{"formula": "Ag2HgGeS4", "sg": "I-42m", "case": "F on S's site, in the growth that favours it most", "xc": "r2SCAN with HSE06 band edges", "E_f(q = +1, EF = E_VBM) [eV]": -0.19, "E_f(q = 0, EF = E_VBM) [eV]": 1.02, "E_f(q = -1, EF = E_VBM) [eV]": 2.71}
{"formula": "Sc5TiAu6", "sg": "Immm", "xc": "DFT (r2SCAN)", "number of electrons in occupied 3d states per Sc atom": 1.9, "centre of gravity of the occupied Sc 3d states with respect to the Fermi energy [eV]": -2.43, "number of electrons in occupied 3d states per Ti atom": 2.9, "centre of gravity of the occupied Ti 3d states with respect to the Fermi energy [eV]": -1.08, "number of electrons in occupied 5d states per Au atom": 9.6, "centre of gravity of the occupied Au 5d states with respect to the Fermi energy [eV]": -5.17}
{"formula": "MoO3", "sg": "Pmc21, no. 26", "xc": "DFT (r2SCAN)", "net magnetic moment μ [μ_B/atom]": 0.00}
{"formula": "Pd (111)/Mg-ended KMgF3 (001) interface", "xc": "r2SCAN+rVV10", "remark": "this method failed a lab check: a work of adhesion's change between two substrates", "work of separation [J/m^2]": 0.62, "interfacial work of adhesion (bounded above by 2γ of the metal) [J/m^2]": 0.62, "Young's contact angle [degrees]": 132}
{"formula": "NbSb2 (001)/Lu2O3 (110)", "xc": "r2SCAN+rVV10 with HSE06 band edges", "remark": "this method failed a lab check: a barrier's change between two metals on one substrate", "Schottky barrier Φn [eV]": 1.41, "Schottky barrier Φp [eV]": 4.31}
{"formula": "BaSrLaBiO6", "sg": "Pc, no. 7", "xc": "DFT (r2SCAN)", "average on-site force constant of Ba [N/m]": 103, "average on-site force constant of Sr [N/m]": 149, "average on-site force constant of La [N/m]": 162, "average on-site force constant of Bi [N/m]": 458, "average on-site force constant of O [N/m]": 134}
{"formula": "Na3HgF6", "sg": "R3, no. 146", "case": "16 GPa", "xc": "DFT (PBEsol)", "softest optical mode frequency at q = 0 (negative if unstable) [cm-1]": 50.86}
{"formula": "C2N2O", "sg": "Cmce, no. 64", "xc": "HSE06+D3", "calculated E_gap [eV]": 6.54}
{"formula": "Sc2RuAl4Ge2", "sg": "I4/mmm, no. 139", "xc": "DFT (r2SCAN)", "Ru NQCC (absolute value) [MHz]": 13.2, "highest pure quadrupole resonance frequency of ruthenium [MHz]": 3.95, "EFG tensor eigenvalue Vzz for Al [×10²¹ V/m²]": 3.77, "aluminum electric field gradient (EFG) asymmetry parameter": 1, "Al NQCC (absolute value) [MHz]": 13.4, "highest pure quadrupole resonance frequency of aluminum [MHz]": 3.54}
{"formula": "BaZn2Sb2", "sg": "Pnma, no. 62", "case": "300 K", "xc": "r2SCAN+rVV10", "intragranular κ_lat along the a axis (grain size 100 nm) [W/(m·K)]": 0.78, "lattice thermal conductivity along the b axis within a single 100 nm grain [W/(m·K)]": 1.9, "intragranular κ_lat along the c axis (grain size 100 nm) [W/(m·K)]": 0.90}
{"formula": "La4SnGeO", "sg": "Cmcm, no. 63", "case": "119Sn Mössbauer parameters", "xc": "DFT (r2SCAN)", "Sn Mössbauer isomer shift with respect to CaSnO3 or SnO2 [mm/s]": 1.85, "ΔEQ(Sn) [mm/s]": -0.36, "EFG tensor eigenvalue Vzz for Sn [×10²¹ V/m²]": 4.14, "tin electric field gradient (EFG) asymmetry parameter": 0.56}
{"formula": "AlN (10-10) with a V6Si5 (010) overlayer", "xc": "r2SCAN+rVV10", "closest atomic contact across the interface [Å]": 1.83, "dipole-induced potential shift at the interface [eV]": 1.01}
{"formula": "(321)-oriented A15 Ta3Au surface", "xc": "DFT (r2SCAN)", "E_surf [J/m^2]": 2.54}
{"formula": "EuBi2O4I", "sg": "P4/mmm, no. 123", "case": "300 K", "xc": "DFT (r2SCAN)", "median group velocity of heat-carrying phonons along the direction of lowest thermal conductivity [km s⁻¹]": 1.5, "median phonon lifetime (heat-carrying modes, minimum-κ direction) [ps]": 40}
{"formula": "PdPtCuAu", "sg": "P4mm", "xc": "hybrid DFT (HSE06)", "calculated E_gap [eV]": 0.00}
{"formula": "KNa2", "sg": "P63/mmc, no. 194", "xc": "DFT (r2SCAN)", "bulk modulus K [GPa]": 6}
{"formula": "KInBr3", "sg": "P-3, no. 147", "case": "H interstitial, at the defect's most favorable μ limit", "xc": "r2SCAN+rVV10 with HSE06 band edges", "E_f(q = +1, EF = E_VBM) [eV]": -0.01, "E_f(q = 0, EF = E_VBM) [eV]": 2.18, "E_f(q = -1, EF = E_VBM) [eV]": 4.45}
{"formula": "HfCr2Pt9", "sg": "P4/mmm, no. 123", "xc": "DFT (r2SCAN)", "net magnetic moment μ [μ_B/atom]": 0.50}
{"formula": "U2PS", "sg": "R-3m, no. 166", "xc": "DFT (r2SCAN)", "electronic density of states at the Fermi level N(EF) [per eV per atom]": 0.64}
{"formula": "TiVZn6", "sg": "P-6m2", "xc": "DFT (r2SCAN)", "Drude plasma energy ħΩ_p [eV]": 2.35, "vF,rms [×10⁵ m/s]": 2.49, "interconnect figure of merit ρλ [×10⁻¹⁶ Ω m²]": 27.2, "lowest Drude plasma frequency [eV]": 2.34, "ωp,max [eV]": 2.36, "figure of merit ρλ along the optimal transport axis [×10⁻¹⁶ Ω m²]": 21.2}
{"formula": "LaPdScSe3", "sg": "P21/m, no. 11", "xc": "r2SCAN + spin-orbit coupling", "remark": "The undoped crystal's own electrons and holes change the coefficient by 10 μV/K or more up to 10²⁰ per cm³ at 300 K, up to 10²⁰ at 600 K and up to 10²⁰ at 900 K, and the second set's often at heavier doping and lower temperature too. Those values, of which some even have their sign reversed, hang on the overlap, and on giving electrons and holes the same relaxation time. r2SCAN can close a real gap. HSE06 gives these bands a gap of 0.21 eV", "undoped electrical conductivity over relaxation time along the third principal axis at 300 K [×10¹⁸ per Ω m s]": 0.69, "undoped electrical conductivity over relaxation time along the third principal axis at 600 K [×10¹⁸ per Ω m s]": 0.99, "undoped electrical conductivity over relaxation time along the third principal axis at 900 K [×10¹⁸ per Ω m s]": 1.3}
{"formula": "Ba2Ca2Au4As3P", "sg": "Cm, no. 8", "case": "1 GPa", "xc": "DFT (PBEsol)", "softest optical mode frequency at q = 0 (negative if unstable) [cm-1]": 47.22}
{"formula": "CaAg2Sn", "sg": "Fm-3m", "xc": "DFT (r2SCAN)", "modulus of rigidity (G) [GPa]": 19.4, "elastic modulus [GPa]": 52.8, "negative ratio of transverse to axial strain": 0.36, "density ρ [g cm⁻³]": 7.24, "bulk modulus −V(∂P/∂V) [GPa]": 64.4, "universal anisotropy": 4.8}
{"formula": "EuAg4Sb2", "sg": "R-3m, no. 166", "xc": "DFT (r2SCAN)", "CIE 1976 lightness": 75, "CIELAB a*": 0.00, "b* value": 4, "chroma C*": 4}
{"formula": "ZnNiScO4", "sg": "C2/c, no. 15", "xc": "r2SCAN+U", "mean local plus induced spin moment per Ni atom [Bohr magnetons]": 1}
{"formula": "Ru2Si on Si(001), with segregated O", "xc": "r2SCAN with HSE06 band edges", "remark": "this method failed its lab check", "Schottky barrier Φn [eV]": 0.65, "Schottky barrier Φp [eV]": 0.47}
{"formula": "K2LiCu2Cl6", "sg": "C2/m, no. 12", "xc": "r2SCAN+U+rVV10", "average Bader volume per K atom [Å3]": 21.7, "average Bader volume per Li atom [Å3]": 3.7, "average Bader volume per Cu atom [Å3]": 15.0, "average Bader volume per Cl atom [Å3]": 31.3}
{"formula": "ZrPd9Ga2", "sg": "P4/mmm, no. 123", "xc": "DFT (r2SCAN)", "CIE 1976 lightness": 83, "CIELAB a*": -3, "b* value": -1, "chroma C*": 3}
{"formula": "M'-LuTaO4", "sg": "P2/c", "case": "interstitial Lu, in the growth that favours it most", "xc": "r2SCAN with HSE06 band edges", "E_f(q = +3, EF = E_VBM) [eV]": -6.27, "E_f(q = +2, EF = E_VBM) [eV]": -2.17, "E_f(q = +1, EF = E_VBM) [eV]": 2.10, "E_f(q = 0, EF = E_VBM) [eV]": 6.89}
{"formula": "wurtzite ZnO", "sg": "P63mc, no. 186", "xc": "hybrid DFT (HSE06)", "maximum phonon frequency at Γ with the non-analytical term correction [cm-1]": 586, "observed": "zone-centre LO phonon = 584 cm⁻¹ (wurtzite, E1, Raman)"}
{"formula": "Na2AlO(BO3)", "sg": "Pna21, no. 33", "xc": "DFT (r2SCAN)", "calculated Eg (direct) [eV]": 3.98}
{"formula": "Cu2MgSiSeS3", "sg": "Cm, no. 8", "xc": "DFT (r2SCAN)", "stiffness matrix element C44 [GPa]": 42.4, "stiffness matrix element C55 [GPa]": 41.1, "stiffness matrix element C66 [GPa]": 19.5, "stiffness matrix element C15 [GPa]": -0.4, "stiffness matrix element C25 [GPa]": -0.5, "stiffness matrix element C35 [GPa]": 0.0}